First-principles data

PBE predicts that orthorhombic SiNCl [Pca21] has a mass per unit volume of 2.16 g/cm^3, a decomposition energy ΔEd (compound minus competing phases) of -12 meV/atom and a cohesive energy per atom of 4.93 eV per atom.
PBE predicts that tetragonal Ni2NdO4 [I41/a] has a mass per unit volume of 6.72 g/cm^3, a decomposition energy ΔEd (compound minus competing phases) of -26 meV/atom and a density of states at the Fermi energy of 0.58 per eV per atom.
r²SCAN+rVV10 predicts that orthorhombic SrRbCl3 [Pnma] has a mass per unit volume of 3.09 g/cm^3 and a cohesive energy per atom of 4.02 eV per atom.
r²SCAN+U gives monoclinic NiCsO2 [C2/c] a mass per unit volume of 4.20 g/cm^3 and a decomposition energy ΔEd (compound minus competing phases) of 10 meV/atom.
vdW-DF-cx gives vacancy-ordered double perovskite SnRb2Br6 [Fm-3m] a mass per unit volume of 4.23 g/cm^3 and a decomposition energy ΔEd (compound minus competing phases) of -86 meV/atom.
PBE gives orthorhombic FeMgKH7 [Cmme] a mass per unit volume of 2.11 g/cm^3, a decomposition energy ΔEd (compound minus competing phases) of -14 meV/atom and a cohesive energy per atom of 2.50 eV per atom.
r2SCAN gives spinel MoLi2O4 a mass per unit volume of 3.88 g/cm^3, a decomposition energy ΔEd (compound minus competing phases) of 15 meV/atom and a cohesive energy per atom of 5.19 eV per atom. Experiment gives MoLi2O4 (R-3) a density of 3.03 g/cm³ (single crystal).
r2SCAN predicts that rhombohedral Ti2ThH6 [R3] has a mass per unit volume of 6.85 g/cm^3, a decomposition energy ΔEd (compound minus competing phases) of 26 meV/atom, a cohesive energy per atom of 3.79 eV per atom and a density of states at the Fermi energy of 0.36 per eV per atom.
r²SCAN+U gives monoclinic TiCoLiBr6 [C2] a mass per unit volume of 4.06 g/cm^3 and a decomposition energy ΔEd (compound minus competing phases) of 1 meV/atom.
r²SCAN+rVV10 gives rhombohedral RhKSe2 [R-3m] a mass per unit volume of 5.54 g/cm^3, a decomposition energy ΔEd (compound minus competing phases) of -61 meV/atom and a cohesive energy per atom of 3.91 eV per atom.
r2SCAN gives tetragonal Al6NiTb2 [I4/mmm] a mass per unit volume of 5.16 g/cm^3, a decomposition energy ΔEd (compound minus competing phases) of 58 meV/atom and a density of states at the Fermi energy of 0.41 per eV per atom.
r2SCAN predicts that orthorhombic CuPb5F12 [Cmm2] has a mass per unit volume of 7.12 g/cm^3, a decomposition energy ΔEd (compound minus competing phases) of 40 meV/atom and a cohesive energy per atom of 3.98 eV per atom.
r2SCAN gives tetragonal Ti2RaOTe2 [P4/mmm] a mass per unit volume of 6.77 g/cm^3, a decomposition energy ΔEd (compound minus competing phases) of 162 meV/atom, a cohesive energy per atom of 4.75 eV per atom and a density of states at the Fermi energy of 0.31 per eV per atom.
r2SCAN gives tetragonal VNiO3 [I4mm] a mass per unit volume of 3.86 g/cm^3 and a cohesive energy per atom of 5.52 eV per atom.
r2SCAN predicts that cubic SnIrMnMg [F-43m] has a mass per unit volume of 9.84 g/cm^3, a decomposition energy ΔEd (compound minus competing phases) of 125 meV/atom, a cohesive energy per atom of 4.09 eV per atom and a density of states at the Fermi energy of 0.19 per eV per atom.
r²SCAN+rVV10 gives tetragonal Co2ZnCs2Te4 [P42/nnm] a mass per unit volume of 5.49 g/cm^3, a decomposition energy ΔEd (compound minus competing phases) of 76 meV/atom and a cohesive energy per atom of 3.17 eV per atom.
r2SCAN predicts that monoclinic Pd4SiGe3 [Pm] has a mass per unit volume of 8.815 g/cm^3, an average nearest-neighbor distance of 2.476 angstrom, a lattice parameter along the a axis of 5.709 angstrom, a cell length b of 3.551 angstrom, a c of 6.240 angstrom and a conventional unit-cell parameter β of 90.06 degrees.
r²SCAN+rVV10 gives TiF4 [I4/mmm] a mass per unit volume of 3.50 g/cm^3 and a cohesive energy per atom of 5.30 eV per atom. In experiments on TiF4 (Pnma), the density is 2.8 g/cm³ (298 K) and the cohesive energy is 5.06 eV per atom (heats of formation).
r2SCAN gives cubic MgBa2F6 [Fm-3m] a mass per unit volume of 5.16 g/cm^3, a decomposition energy ΔEd (compound minus competing phases) of 64 meV/atom and a cohesive energy per atom of 5.24 eV per atom.
PBEsol predicts that cubic TcReTa2 [Fm-3m] has a mass per unit volume of 16.96 g/cm^3 and a density of states at the Fermi energy of 0.26 per eV per atom.
r²SCAN+U gives monoclinic CoSr2SbO6 [C2/m] a mass per unit volume of 6.06 g/cm^3.
r²SCAN+rVV10 predicts that SrPd2Bi2 [P4/nmm] has a mass per unit volume of 9.48 g/cm^3, a decomposition energy ΔEd (compound minus competing phases) of 6 meV/atom, a cohesive energy per atom of 3.82 eV per atom and a density of states at the Fermi energy of 0.45 per eV per atom.
r2SCAN predicts that monoclinic Ni2La9Te8 [C2/m] (no spin) has a mass per unit volume of 6.55 g/cm^3, a cohesive energy per atom of 4.87 eV per atom and a density of states at the Fermi energy of 0.64 per eV per atom.
PBE+D3 predicts that monoclinic NbZrI4 [Cm] has a mass per unit volume of 6.41 g/cm^3 and a density of states at the Fermi energy of 0.14 per eV per atom.
r2SCAN gives NaInS2 [Pmc21] a mass per unit volume of 3.12 g/cm^3 and a cohesive energy per atom of 3.41 eV per atom.
r²SCAN+U+rVV10 predicts that monoclinic MnSbF8 [C2/c] has a mass per unit volume of 4.28 g/cm^3 and a decomposition energy ΔEd (compound minus competing phases) of 34 meV/atom.
r2SCAN gives orthorhombic Pt4NiLa [Cmmm] a mass per unit volume of 15.22 g/cm^3, a cohesive energy per atom of 5.98 eV per atom and a density of states at the Fermi energy of 0.629 per eV per atom.
r2SCAN gives orthorhombic PtCeSi2 [Cmcm] a mass per unit volume of 8.52 g/cm^3, a decomposition energy ΔEd (compound minus competing phases) of -37 meV/atom, a cohesive energy per atom of 5.82 eV per atom and a density of states at the Fermi energy of 0.59 per eV per atom.
r2SCAN gives hexagonal ZrP [P63/mmc] a mass per unit volume of 5.42 g/cm^3, a decomposition energy ΔEd (compound minus competing phases) of -271 meV/atom and a density of states at the Fermi energy of 0.30 per eV per atom. When it is measured, the density is 5.57 g/cm³ (β, X-ray).
r²SCAN+rVV10 predicts that LiOsAs [P4/nmm] has a mass per unit volume of 9.24 g/cm^3, a decomposition energy ΔEd (compound minus competing phases) of 174 meV/atom, a cohesive energy per atom of 4.71 eV per atom and a density of states at the Fermi energy of 0.32 per eV per atom.
r2SCAN predicts that CaPtSb2 [P4/nmm] has a mass per unit volume of 8.06 g/cm^3, a decomposition energy ΔEd (compound minus competing phases) of 149 meV/atom, a cohesive energy per atom of 3.95 eV per atom and a density of states at the Fermi energy of 0.41 per eV per atom.
r2SCAN predicts that tetragonal CoFeMnSi [P42/mmc] has a mass per unit volume of 7.62 g/cm^3, a decomposition energy ΔEd (compound minus competing phases) of 74 meV/atom, a cohesive energy per atom of 4.63 eV per atom and a density of states at the Fermi energy of 0.33 per eV per atom.